Simulation summary

At the DFT (r2SCAN) level, the copper molybdenum oxide Cu₃MoO₆ in P-1, no. 2 shows a volume of 11.2 Å³ per atom.

At the DFT (r2SCAN) level, I₃Li₂O₉Rb in P2₁/c, no. 14 shows an electron density of states mass of 8.4 m_e, an effective density of conduction states at 300 K of 6.1e+20 per cm³, a distance to the next conduction band of 0.00 eV, a hole mass of 6.1 m_e, a hole density of states mass of 9.1 m_e and an effective density of valence states at 300 K of 6.9e+20 per cm³.

At the DFT (r2SCAN) level, VMn₄Ru intermetallic in C2, no. 5 shows a states at the Fermi level of 0.91 per eV per atom.

According to DFT (r2SCAN), La₁₃Mg₂ intermetallic in P-1, no. 2 has a mean Bader charge (La) of 0.11 e and a mean Bader charge (Mg) of -0.72 e.

According to DFT (r2SCAN), Pd₃Au₄Al₄ intermetallic in Immm, no. 71 has a mean interband ε2 from 800 to 2500 nm of 38.

At the DFT (r2SCAN) level, Fe7Ni in Im-3m shows an absorption of a small sphere in water (400 to 700 nm) of 15 μm²/μm³ and an absorption of a small sphere in water (700 to 1350 nm) of 5.3 μm²/μm³.

According to r²SCAN+rVV10, the cesium sodium neodymium iodide Cs₂NaNdI₆ in Fm-3m, no. 225 has an electron density of states mass of 3.8 m_e, an effective density of conduction states at 300 K of 1.8e+20 per cm³, a distance to the next conduction band of 0.00 eV, a hole mass of 1.4 m_e, a hole density of states mass of 5.4 m_e and an effective density of valence states at 300 K of 3.2e+20 per cm³.

According to r²SCAN shifted to the HSE06 gap with spin–orbit coupling, F₄H₃Tl in R-3c, no. 167 has an onset of direct absorption at 1 per μm of 6.38 eV, a computed onset above band gap of 0.41 eV, an onset of direct absorption at 10 per μm of 6.43 eV, a direct absorption at 589 nm of 0.00 per μm and an efficiency of an ideal solar cell 0.5 μm thick by direct absorption of 0.0 %.

According to DFT-PBEsol, the (101) surface of Hf₅Co₄Pd intermetallic in P4/mmm, no. 123 (slab thickness = 9.2 Å) has a net magnetic moment of 0.14 μB per atom.

At the r²SCAN+rVV10 level, ordered W₀.₅Mo₀.₅Te₂ in P-6m2, no. 187 shows a highest zone-centre vibration of the computed cell of 292.6 cm⁻¹.

According to r²SCAN+U, the potassium magnesium chromium fluoride KMgCrF₆ in P-31c, no. 163 has a field gradient Vzz (K) of -1.98 ×10²¹ V/m², a field gradient's asymmetry (K) of 0.00, a quadrupole coupling size (K) of 2.89 MHz, a highest NQR line (K) of 1.44 MHz, a field gradient Vzz (Mg) of 0.60 ×10²¹ V/m² and a field gradient's asymmetry (Mg) of 0.00.

At the DFT (r2SCAN) level, TaCoRu₂ intermetallic in P4/mmm, no. 123 shows a field gradient Vzz (Ta) of -1.90 ×10²¹ V/m², a field gradient's asymmetry (Ta) of 0.05, a quadrupole coupling size (Ta) of 146 MHz, a highest NQR line (Ta) of 31.2 MHz, a field gradient Vzz (Co) of 3.14 ×10²¹ V/m² and a field gradient's asymmetry (Co) of 0.08.

According to hybrid DFT (HSE06), Ba3BiI3 in I4132 has a computed band gap of 1.75 eV.

According to DFT (r2SCAN), Pt2AuZn in R-3m (remark: metallic, and in good metals electrons carry most of the heat) has a bulk over shear modulus of 4.14, a longitudinal sound speed of 3.83 km/s, a transverse sound speed of 1.64 km/s, a mean sound speed of 1.85 km/s, a Debye temperature of 221 K and a minimum lattice thermal conductivity of 0.64 W/(m K).

At the DFT (r2SCAN) level, Fe4Rh3Pt in Pmma shows a mean Bader charge (Fe) of 0.71 e, a mean Bader charge (Rh) of -0.60 e and a mean Bader charge (Pt) of -1.03 e.

According to r²SCAN shifted to the HSE06 gap, the lithium lanthanum bismuth sulfide Li₃LaBi₂S₆ in C2/m, no. 12 has an onset of direct absorption at 1 per μm of 3.09 eV, a computed onset above band gap of 0.34 eV, an onset of direct absorption at 10 per μm of 3.38 eV, a direct absorption at 589 nm of 0.00 per μm and an efficiency of an ideal solar cell 0.5 μm thick by direct absorption of 3.2 %.

At the DFT (r2SCAN) level, the rubidium barium fluoride RbBa₄F₁₀ in I4/mmm, no. 139 shows a Curie Weiss temperature of 170 K.

At the r²SCAN shifted to the HSE06 gap level, ordered K₁.₅Na₀.₅PbO₃ in C2/m, no. 12 shows a refractive index at 589 nm (perpendicular to the ab plane) of 2.01, a refractive index at 589 nm (along b) of 2.11 and a refractive index at 589 nm (along a) of 2.11.

According to DFT (r2SCAN), Mg2OsH6 in Fm-3m has a cohesive energy with spin-orbit coupling of 3.20 eV/atom.

According to DFT (r2SCAN), the yttrium silver aluminum germanide YAgAl₄Ge₂ in R-3m, no. 166 has a field gradient Vzz (Y) of 0.50 ×10²¹ V/m², a field gradient's asymmetry (Y) of 0.00, a field gradient Vzz (Ag) of 1.97 ×10²¹ V/m², a field gradient's asymmetry (Ag) of 0.00, a field gradient Vzz (Ge) of -2.20 ×10²¹ V/m² and a field gradient's asymmetry (Ge) of 0.00.

At the DFT (r2SCAN) level, La6Ge2RuS14 in P3 shows an elastic constant (C11) of 111 GPa, an elastic constant (C12) of 38.9 GPa, an elastic constant (C13) of 43.8 GPa, an elastic constant (C33) of 88.4 GPa, an elastic constant (C44) of 35.5 GPa and an elastic constant (C14) of -0.5 GPa.

According to DFT (r2SCAN), IIn₂O₈Y in Cmmm, no. 65 has a formation energy of -1.66 eV per atom.

At the hybrid DFT (HSE06) level, Cᵢ in a-Y–O (40 at.% Y and 60 at.% O) (remark: this method failed its lab check; a learned potential made the glass) shows a standard deviation over sites of the transition level above valence band (+4/+3) of 0.56 eV, a standard deviation over sites of the transition level above valence band (+3/+2) of 0.49 eV, a standard deviation over sites of the transition level above valence band (+2/+1) of 0.39 eV, a standard deviation over sites of the transition level above valence band (0/-1) of 0.25 eV, a standard deviation over sites of the transition level above valence band (-1/-2) of 0.15 eV and a standard deviation over sites of the transition level above valence band (-2/-3) of 0.47 eV.

According to hybrid DFT (HSE06), the barium yttrium manganese phosphide BaYMn₄P₄ in P4/mmm, no. 123 (at p = 1.5 GPa) has a density of states within about 0.2 eV of the Fermi level of 0.260 states/eV per atom, a spin polarisation near the Fermi level of -20.83 % and a largest spin moment on one atom of 4.171 μB.

At the hybrid DFT (HSE06) level, Cl₂Sr₂Te in P-3m1, no. 164 shows a computed least direct gap of 4.19 eV, a computed band gap with spin-orbit coupling of 3.61 eV and a computed least direct gap with spin-orbit coupling of 3.93 eV.

At the DFT (r2SCAN) level, the lanthanum scandium gallium oxide La₂ScGaO₆ in P2₁/c, no. 14 shows a mean Bader basin volume (La) of 17.7 Å³, a mean Bader basin volume (Sc) of 7.9 Å³, a mean Bader basin volume (Ga) of 6.9 Å³ and a mean Bader basin volume (O) of 12.6 Å³.

At the hybrid DFT (HSE06) level, Ca₄In intermetallic in I4/m, no. 87 shows a computed band gap of 0.00 eV.

At the DFT (r2SCAN) level, Zr(C₂O₄)(OH)₂ in C2/c, no. 15 shows an electronic permittivity of 3.13, an ionic permittivity of 4.39, a refractive index of 1.77, a birefringence of 0.205, a reflectance below the gap of 0.077 and an electronic polarisability of 11.1 Å³ per formula unit.

According to DFT (r2SCAN), K4(H3PO4)(HSO4)2(SO4) in P1 has a bulk over shear modulus of 1.93, a longitudinal sound speed of 4.38 km/s, a transverse sound speed of 2.43 km/s, a mean sound speed of 2.70 km/s, a Debye temperature of 339 K and a minimum lattice thermal conductivity of 0.91 W/(m K).

At the DFT (r2SCAN) level, the calcium thallium nitride Ca₇Tl₃N₂ in Cmmm, no. 65 shows a unscreened plasma energy of free electrons of 3.31 eV, a least unscreened plasma energy over polarisations of 1.92 eV, a lowest plasmon of 7.69 eV, a sunlight absorbed by an opaque piece of 55 %, a daylight through a 10 nm film of 37 % and a width of hyperbolic range of 0.67 eV.

At the r²SCAN, with independent particles level, the niobium tungsten silicide NbWSi₄ in P4/mmm, no. 123 shows a film's extinction coefficient k at 365 nm of 2.39 and a film's refractive index n at 365 nm of 4.01.

At the DFT (r2SCAN) level, LiBr·H₂O in Cmcm, no. 63 shows a mean Bader charge (Li) of 0.91 e, a mean Bader charge (O) of -1.30 e, a mean Bader charge (H) of 0.60 e and a mean Bader charge (Br) of -0.83 e.